PdRhIrO6 (P-31c) by DFT-r2SCAN -> states at the Fermi level 0.24 per eV per atom
NiRh4IrGa2 (P4/mmm) by DFT-r2SCAN -> states at the Fermi level 0.67 per eV per atom
CrCo2Zn2 (I4/mmm) by DFT-r2SCAN -> states at the Fermi level 0.40 per eV per atom
AgNiSe3 (C2/m) by DFT-r2SCAN -> states at the Fermi level 0.13 per eV per atom
Ti8C3N2 (C2/m) by DFT-r2SCAN -> states at the Fermi level 0.44 per eV per atom
La8NiRh2C (P2/m) by DFT-r2SCAN -> states at the Fermi level 1.10 per eV per atom
TaMn4Al (F-43m) by DFT-r2SCAN -> states at the Fermi level 0.75 per eV per atom
fluorite-type PtSn2 (Fm-3m) by DFT-r2SCAN -> states at the Fermi level 0.30 per eV per atom
Ti3TaN2 (Cmcm) by DFT-r2SCAN -> states at the Fermi level 0.40 per eV per atom
TaNi2Cu (Pmmn) by DFT-r2SCAN -> states at the Fermi level 0.53 per eV per atom
ScTiAs (I4/mmm) by DFT-r2SCAN -> states at the Fermi level 0.55 per eV per atom
BaMgSn (P4/nmm) by DFT-r2SCAN -> states at the Fermi level 0.087 per eV per atom
CsPaOsO6 (Imma) by DFT-r2SCAN -> states at the Fermi level 0.56 per eV per atom
Y6Rh5In (Immm) by DFT-r2SCAN -> states at the Fermi level 0.55 per eV per atom
CaCoIn4 (Pmma) by DFT-r2SCAN -> states at the Fermi level 0.26 per eV per atom
V5WCr4 (P4/mmm) by DFT-r2SCAN -> states at the Fermi level 0.90 per eV per atom
Ca5LaZn6 (Cmmm) by DFT-r2SCAN -> states at the Fermi level 0.64 per eV per atom
BaSr3Ir (Cmcm) by r²SCAN+rVV10 -> states at the Fermi level 0.62 per eV per atom
YPtAs (P63/mmc) by DFT-r2SCAN -> states at the Fermi level 0.23 per eV per atom
Nb3VSn2C2 (P3m1) by DFT-r2SCAN -> states at the Fermi level 0.52 per eV per atom
La8CoZn2 (C2/m) by DFT-r2SCAN -> states at the Fermi level 0.90 per eV per atom
Hf2Mo3B4 (Pnma) by DFT-r2SCAN -> states at the Fermi level 0.22 per eV per atom
Ba3SrCu2 (C2/m) by r²SCAN+rVV10 -> states at the Fermi level 0.82 per eV per atom
Mn2AuS4 (Fd-3m) by DFT-r2SCAN -> states at the Fermi level 0.43 per eV per atom
ScCoSi2 (Pnma) by DFT-r2SCAN -> states at the Fermi level 0.20 per eV per atom
NbCuZn (P21/m) by DFT-r2SCAN -> states at the Fermi level 0.52 per eV per atom
V2MnB2 (P4/mbm) by DFT-r2SCAN -> states at the Fermi level 0.57 per eV per atom
Sr2Ca3Ge4 (P21/c) by DFT-r2SCAN -> states at the Fermi level 0.82 per eV per atom
Ca2Rh3IrGa4 (P-4m2) by DFT-r2SCAN -> states at the Fermi level 0.33 per eV per atom
Sr11Ca (P4/mmm) by DFT-r2SCAN -> states at the Fermi level 0.66 per eV per atom
ZrPdSb (Pnma) by DFT-r2SCAN -> states at the Fermi level 0.41 per eV per atom
Y3Rh8Pd (R3m) by DFT-r2SCAN -> states at the Fermi level 0.89 per eV per atom